With DFT-r2SCAN, we obtain for hexagonal K5Pu3O12 (P-62m) a bulk modulus of 50 GPa.
With DFT-r2SCAN, we obtain for orthorhombic NbMnCoPt (Pmmm) a reflectance (450 nm) of 61 %, a reflectance (550 nm) of 62 %, a reflectance (633 nm) of 61 % and a reflectance (650 nm) of 60 %.
With DFT-r2SCAN, we obtain for tetragonal Mg2Rh5BeB2 (P4/mbm) a field gradient Vzz (Mg) of -0.68 ×10²¹ V/m², a field gradient's asymmetry (Mg) of 0.02, a quadrupole coupling size (Mg) of 3.26 MHz, a highest NQR line (Mg) of 0.979 MHz, a field gradient Vzz (Be) of 0.04 ×10²¹ V/m² and a field gradient's asymmetry (Be) of 0.00.
Calculations on H_{i} in rhombohedral HgIn4P4S (R3m) (defect formation energy minimized over growth conditions) with r2SCAN+rVV10 with HSE06 band edges yield a formation energy with Fermi level at valence band top (charge +1) of 0.39 eV, a formation energy with Fermi level at valence band top (charge 0) of 1.55 eV and a formation energy with Fermi level at valence band top (charge -1) of 3.14 eV.
With DFT-r2SCAN, we obtain for Rh2Sn/InGaP2(110) an interface energy of 0.21 J/m².
When bulk Si (phase not stated) is measured, the smallest direct gap is 3.4 eV (4.2 K, at Γ point). With DFT-HSE06, we obtain for a (010) slab of monoclinic silicon (Si) (P21/m) (H-terminated 5.8 Å slab) a computed smallest direct gap of 3.125 eV and a surface energy relative to the bulk and H2 molecules of 0.063 J/m².
Calculations on MgPd3Cu2 (P-3m1) with LAK yield a density of states within about 0.4 eV of the Fermi level of 0.210 states/eV per atom.
With DFT-PBEsol, we obtain for the orthorhombic ZrTi3N4 (010) surface (Cmmm) a surface energy of 1.51 J/m2.
Calculations on monoclinic LaY3Ru (Cm) with DFT-r2SCAN yield a magnetisation of 0.005 T and a spin polarisation at Fermi level of 5 %.
With DFT-r2SCAN, we obtain for the monoclinic FeRuO4 (11-1) surface (P21/c) (terminated by O over FeRuO2) a mean surface energy of 1.01 J/m² and a mean tensile surface stress averaged over directions of 1.8 N/m.
Calculations on hexagonal WNb2S4Se2 (P-6m2) with HSE06+D3(BJ) yield a computed band gap of 0.00 eV.
With TM, we obtain for Be3ZnS2Se2 (R3m) (-1.5% biaxial strain in the (0001) plane) a volume of 16.4 Å³/atom.
Calculations on tetragonal Cd4Te2SeS (I-42m) with r2SCAN+rVV10 yield a mean electron effective mass of 0.11 m_e.
Calculations on the hexagonal Pt2Te (0001) surface (P63/mmc) (slab thickness = 8.7 Å) with rVV10 yield a density of states within about 0.2 eV of the Fermi level of 0.558 states/eV per atom.
Calculations on tetragonal MnGaAl (P42/mmc) with TM yield a density of states within about 0.4 eV of the Fermi level of 0.512 states/eV per atom, a spin polarisation near the Fermi level of -10.09 % and a largest spin moment on one atom of 1.804 μB.
With r2SCAN+rVV10, we obtain for Rb5CuO2Te (P4/mmm) a distance to the next valence band of 0.00 eV.
Calculations on orthorhombic Ca2AgZn (Amm2) with DFT-r2SCAN yield a unscreened plasma energy of free electrons of 4.76 eV, a least unscreened plasma energy over polarisations of 3.96 eV, a lowest plasmon of 4.03 eV, a width of clear window above plasmon of 0.00 eV, a plasmonic quality −ε1/ε2 at 633 nm of 1.2 and a sunlight absorbed by an opaque piece of 25 %.
Calculations on Sr2MnAsO6 (I4/m) with r2SCAN+U yield an elastic constant (C16) of 0.4 GPa.
With r2SCAN+D4, we obtain for hexagonal CaGaAsO (P63mc) (under +2.25% shear between [0001] and [1-100]) a computed smallest direct gap of 2.258 eV.
With r2SCAN+rVV10, we obtain for F-43m ZnS(110) on Pnma GeSe(001) a work of separation of 0.39 J/m², a shortest distance across of 2.67 Å and an interface dipole of 0.70 eV.
Calculations on Y2Ge (P-62m) with DFT-r2SCAN yield a formation energy of -0.79 eV/atom.
With r2SCAN+rVV10, we obtain for monoclinic KCrP2Se5S2 (C2) a formation energy of -0.57 eV/atom.
Calculations on tetragonal Ca2Au4InAl3 (P-4m2) with DFT-r2SCAN yield a field gradient Vzz (Ca) of 1.04 ×10²¹ V/m², a field gradient's asymmetry (Ca) of 0.14, a quadrupole coupling size (Ca) of 1.03 MHz, a highest NQR line (Ca) of 0.220 MHz, a field gradient Vzz (In) of -2.67 ×10²¹ V/m² and a field gradient's asymmetry (In) of 0.00.
With r2SCAN with HSE06 band edges, we obtain for Fe_{Sc} in thortveitite-type scandium pyrogermanate (remark: further charges may be stable; The perfect crystal gains by a distortion that a defect or a carrier set off in another calculation, so it is probably unstable at 0 K, and these numbers are for the undistorted form) an emission width at 300 K (hole capture at charge -1) of 0.67 eV.